Calculated properties

Al2Mg5Sr in Immm, orthorhombic by r²SCAN → mean atomic volume 25 Å³/atom